First-principles data

r2SCAN+rVV10 gives Sr2Bi2O2Te3 [C2/m] a Sr RMS displacement per axis at 298 K of 0.108 Å, a Bi RMS displacement per axis at 298 K of 0.105 Å, an O RMS displacement per axis at 298 K of 0.106 Å and a Te RMS displacement per axis at 298 K of 0.118 Å. r2SCAN+rVV10 gives C8H24InPSi2 [P-1] a number of electrons in occupied 3p states per P atom of 3.9, a DOS-weighted average of E − E_VBM over occupied P 3p states of -1.71 eV, a number of electrons in occupied 1s states per H atom of 0.6 and a DOS-weighted average of E − E_VBM over occupied H 1s states of -4.64 eV. r2SCAN predicts that Sc3ReSi3 [P21/c] has an enthalpy of formation of -0.79 eV/atom. HSE12s gives TiPdCuGa [F4̄3m] a frequency of the lowest Γ-point optical mode (negative values denote imaginary frequencies) of 124.2 1/cm. r2SCAN gives Sr5GeP2 [Pna21] a magnetic moment of 0.00 Bohr magnetons per atom. r2SCAN+rVV10 predicts that the BaSrSnSe₄(100) surface [Ama2] (top layer half a plane of Ba, then Se) has a filled surface-state level above E_v of 0.35 eV and an azimuthally averaged tensile surface stress of 0.1 N/m. r2SCAN predicts that Ta₂NbZn [P4/mmm] has an energy width ΔE of the hyperbolic window of 0.00 eV and a mean interband ε″ (800–2500 nm) of 36. r2SCAN predicts that Gd3Mg3CuGa2 [P-62m] has a Mg quadrupolar coupling constant C_Q (absolute value) of 0.257 MHz, a max. NQR freq. (Mg) of 0.076 MHz, a V_zz(Cu) of 0.51 ×10²¹ V/m², an asymmetry parameter η of the Cu EFG tensor of 0.71, a Cu quadrupolar coupling constant C_Q (absolute value) of 2.72 MHz and a max. NQR freq. (Cu) of 1.47 MHz. r2SCAN+rVV10 gives MoSbS₄ [P1̄] a calculated energy band gap of 0.19 eV. PBEsol gives ordered ScSi₀.₅Ge₀.₅ [Amm2] (remark: without LO-TO splitting) an ω_max(Γ) of 341 1/cm. r2SCAN with HSE06 band edges gives PtSn₂/CdZnTe₂(001) (remark: this method failed its lab check) a Schottky barrier height for electrons of 0.67 eV and a Schottky barrier height for holes of 0.81 eV. r2SCAN+rVV10 gives Ba₄AuAsO [Cmcm] an elastic modulus c11 of 65.2 GPa, an elastic modulus c12 of 26.4 GPa, an elastic modulus c13 of 26.5 GPa, an elastic modulus c22 of 64.9 GPa, an elastic modulus c23 of 30.2 GPa and an elastic modulus c33 of 61.7 GPa. EAM (force field) predicts that Ti2AgAu [Pmm2] (1 + 1 superlattice) has a B_0 of 122 GPa. r2SCAN predicts that Au₅Ag [P6̄2m] (strained +0.75% in shear between [0001] and [112̄0]) has a frequency of the lowest Γ-point optical mode (negative values denote imaginary frequencies) of 41.31 1/cm. r2SCAN predicts that RbNa₂TaO₄ [I4̄2m] has a number of electrons in occupied 4p states per Rb atom of 6.0, a DOS-weighted average of E − E_VBM over occupied Rb 4p states of -8.46 eV, a number of electrons in occupied 5d states per Ta atom of 2.6, a DOS-weighted average of E − E_VBM over occupied Ta 5d states of -2.14 eV, a number of electrons in occupied 2p states per O atom of 5.0 and a DOS-weighted average of E − E_VBM over occupied O 2p states of -1.09 eV. PET-MAD-S 1.6+D3(BJ) (machine-learned potential) gives ScAgSe₂ [P3̄m1] an elastic modulus C44 of 16.06 GPa, a Hill-averaged Poisson ratio of 0.344, a polycrystalline longitudinal sound velocity of 4.147 km s⁻¹, an aggregate shear-wave velocity V_S of 2.025 km s⁻¹ and a Debye temperature (elastic) of 243.7 K. r2SCAN predicts that KNaGdNbO₅ [P4/nmm] has a dω/dP of the highest-frequency phonon of 8.5 cm-1/GPa, a Grüneisen parameter of the highest-frequency mode of 0.89, a minimum phonon Gruneisen parameter with a low-frequency cutoff of 50 cm-1 of 0.06 and a bulk modulus of elasticity of 84 GPa. r2SCAN+rVV10 predicts that C18H17N3S2 [P21] has a d_NN(H–N) of 1.02 Å, a d_NN(C–H) of 1.08 Å, a d_NN(C–N) of 1.30 Å, a d_NN(C–C) of 1.39 Å and a d_NN(C–S) of 1.66 Å. r2SCAN predicts that Sr₂AgZn [Fm3̄m] has an imaginary part of the interband dielectric function at 0.5 eV of 41, an imaginary part of the interband dielectric function at 0.75 eV of 21, an imaginary part of the interband dielectric function at 1 eV of 8.7, an imaginary part of the interband dielectric function at 1.25 eV of 5.4, an imaginary part of the interband dielectric function at 1.5 eV of 4.7 and an imaginary part of the interband dielectric function at 2 eV of 4.4. r2SCAN shifted to the HSE06 gap predicts that AcScGeO5 [C2/c] has a principal refractive index at 589 nm (axis close to the bc-plane normal) of 1.87, a refractive index along the b axis at 589 nm of 1.93 and a refractive index n for 589 nm light polarised at 10° to the c axis of 1.95. r2SCAN+rVV10 gives BiAuCl₆ [P1̄] a number of electrons in occupied 6s states per Bi atom of 2.0, a DOS-weighted average of E − E_VBM over occupied Bi 6s states of -8.73 eV, a number of electrons in occupied 6p states per Bi atom of 1.8, a number of electrons in occupied 5d states per Au atom of 9.0, a DOS-weighted average of E − E_VBM over occupied Au 5d states of -3.62 eV and a number of electrons in occupied 3p states per Cl atom of 5.4. r2SCAN+rVV10 gives C18S2F10 [P-1] a m_h* (15° from b*) of 2.1 mₑ and a valence-band hole effective mass at an angle of 15° to a of 9.0 mₑ. r2SCAN gives AuP₂ [Cmmm] a number of electrons in occupied 5d states per Au atom of 9.5, an occupied Au 5d band center relative to the Fermi level of -5.23 eV, a number of electrons in occupied 3p states per P atom of 3.5 and an occupied P 3p band center relative to the Fermi level of -5.06 eV. r2SCAN predicts that Mg₄Pd₅Sn₄ [R3m] has a reflectance trough wavelength of 460 nm and a reflectance at the dip minimum of 17 %.